Computed values

At the r²SCAN level, HfNi9Ga2 [P4/mmm] shows an electric field gradient (EFG) V_zz at hafnium nuclei of 2.31 ×10²¹ V/m², an electric field gradient asymmetry η at the hafnium nucleus of 0.00, an absolute value of eQV_zz/h at the hafnium nucleus of 188 MHz, a maximum hafnium nuclear quadrupole resonance (NQR) frequency of 40.3 MHz and an electric field gradient (EFG) V_zz at gallium nuclei of 0.03 ×10²¹ V/m².
At the r2SCAN+rVV10 level, La3Y2Bi3 [P63/mcm] shows an electric field gradient (EFG) V_zz at lanthanum nuclei of -5.84 ×10²¹ V/m², an electric field gradient asymmetry η at the lanthanum nucleus of 0.39, an absolute value of eQV_zz/h at the lanthanum nucleus of 29.1 MHz, a maximum lanthanum nuclear quadrupole resonance (NQR) frequency of 6.14 MHz, an electric field gradient (EFG) V_zz at yttrium nuclei of 1.43 ×10²¹ V/m² and an electric field gradient asymmetry η at the yttrium nucleus of 0.08.
At the r²SCAN level, Ti5In2Sb [I4/mmm] shows an electric field gradient (EFG) V_zz at indium nuclei of -10.7 ×10²¹ V/m², an electric field gradient asymmetry η at the indium nucleus of 0.00, an absolute value of eQV_zz/h at the indium nucleus of 201 MHz, a maximum indium nuclear quadrupole resonance (NQR) frequency of 33.4 MHz, an electric field gradient (EFG) V_zz at antimony nuclei of -1.08 ×10²¹ V/m² and an electric field gradient asymmetry η at the antimony nucleus of 0.00.
At the r²SCAN level, garnet-type Li3Nd3W2O12 shows an electric field gradient (EFG) V_zz at lithium nuclei of 0.035 ×10²¹ V/m², an electric field gradient asymmetry η at the lithium nucleus of 0.00, an absolute value of eQV_zz/h at the lithium nucleus of 0.033 MHz, a maximum lithium nuclear quadrupole resonance (NQR) frequency of 0.017 MHz, an electric field gradient (EFG) V_zz at tungsten nuclei of -16.1 ×10²¹ V/m² and an electric field gradient asymmetry η at the tungsten nucleus of 0.00.
According to r²SCAN, zirconia (ZrO2) [Pnma] has an electric field gradient (EFG) V_zz at zirconium nuclei of -1.44 ×10²¹ V/m², an electric field gradient asymmetry η at the zirconium nucleus of 0.18, an absolute value of eQV_zz/h at the zirconium nucleus of 6.11 MHz and a maximum zirconium nuclear quadrupole resonance (NQR) frequency of 1.82 MHz.
At the r²SCAN level, La2ScNiRh2Sn3 [Amm2] shows an electric field gradient (EFG) V_zz at lanthanum nuclei of 7.75 ×10²¹ V/m², an electric field gradient asymmetry η at the lanthanum nucleus of 0.96, an absolute value of eQV_zz/h at the lanthanum nucleus of 38.6 MHz, a maximum lanthanum nuclear quadrupole resonance (NQR) frequency of 7.46 MHz, an electric field gradient (EFG) V_zz at scandium nuclei of 1.48 ×10²¹ V/m² and an electric field gradient asymmetry η at the scandium nucleus of 0.39.
At the r²SCAN level, LaPdAl3 [I4mm] shows an electric field gradient (EFG) V_zz at lanthanum nuclei of 7.21 ×10²¹ V/m², an electric field gradient asymmetry η at the lanthanum nucleus of 0.00, an absolute value of eQV_zz/h at the lanthanum nucleus of 35.9 MHz and a maximum lanthanum nuclear quadrupole resonance (NQR) frequency of 7.69 MHz.
According to r²SCAN, LaRh3Sn2 [P6/mmm] has an electric field gradient (EFG) V_zz at tin nuclei of -14.9 ×10²¹ V/m² and an electric field gradient asymmetry η at the tin nucleus of 0.00.
At the r²SCAN level, BaCa8 [I4/mmm] shows an electric field gradient (EFG) V_zz at barium nuclei of -1.33 ×10²¹ V/m², an electric field gradient asymmetry η at the barium nucleus of 0.00, an absolute value of eQV_zz/h at the barium nucleus of 7.56 MHz and a maximum barium nuclear quadrupole resonance (NQR) frequency of 3.78 MHz.
At the r²SCAN level, ScZrCSe [P63mc] shows an electric field gradient (EFG) V_zz at scandium nuclei of 0.39 ×10²¹ V/m², an electric field gradient asymmetry η at the scandium nucleus of 0.00, an absolute value of eQV_zz/h at the scandium nucleus of 2.08 MHz, a maximum scandium nuclear quadrupole resonance (NQR) frequency of 0.446 MHz, an electric field gradient (EFG) V_zz at zirconium nuclei of 0.91 ×10²¹ V/m² and an electric field gradient asymmetry η at the zirconium nucleus of 0.00.
At the r²SCAN level, MnFeIr2 [P4/mmm] shows an electric field gradient (EFG) V_zz at manganese nuclei of -1.29 ×10²¹ V/m², an electric field gradient asymmetry η at the manganese nucleus of 0.00, an absolute value of eQV_zz/h at the manganese nucleus of 10.3 MHz, a maximum manganese nuclear quadrupole resonance (NQR) frequency of 3.10 MHz, an electric field gradient (EFG) V_zz at iron nuclei of -3.20 ×10²¹ V/m² and an electric field gradient asymmetry η at the iron nucleus of 0.00.
According to r²SCAN, Ag15In4Sb [P4/mmm] has an electric field gradient (EFG) V_zz at antimony nuclei of 4.19 ×10²¹ V/m², an electric field gradient asymmetry η at the antimony nucleus of 0.00, an absolute value of eQV_zz/h at the antimony nucleus of 55.0 MHz and a maximum antimony nuclear quadrupole resonance (NQR) frequency of 16.5 MHz.
At the r2SCAN+rVV10 level, Cs2PuO5 [P4/mmm] shows an electric field gradient (EFG) V_zz at cesium nuclei of 10.8 ×10²¹ V/m², an electric field gradient asymmetry η at the cesium nucleus of 0.68, an absolute value of eQV_zz/h at the cesium nucleus of 0.899 MHz and a maximum cesium nuclear quadrupole resonance (NQR) frequency of 0.183 MHz.
According to r²SCAN, K(H2SO4)(HSO4) [P21/c] has an electric field gradient (EFG) V_zz at potassium nuclei of -1.27 ×10²¹ V/m², an electric field gradient asymmetry η at the potassium nucleus of 0.26, an absolute value of eQV_zz/h at the potassium nucleus of 1.85 MHz and a maximum potassium nuclear quadrupole resonance (NQR) frequency of 0.934 MHz.
At the r²SCAN level, Y4Ag3In2 [C2/m] shows an electric field gradient (EFG) V_zz at indium nuclei of 3.03 ×10²¹ V/m², an electric field gradient asymmetry η at the indium nucleus of 0.14, an absolute value of eQV_zz/h at the indium nucleus of 56.6 MHz and a maximum indium nuclear quadrupole resonance (NQR) frequency of 9.41 MHz.
According to r2SCAN+U, Cu2FeScO4 [P-3m1] has an electric field gradient (EFG) V_zz at scandium nuclei of 2.88 ×10²¹ V/m², an electric field gradient asymmetry η at the scandium nucleus of 0.00, an absolute value of eQV_zz/h at the scandium nucleus of 15.3 MHz and a maximum scandium nuclear quadrupole resonance (NQR) frequency of 3.29 MHz.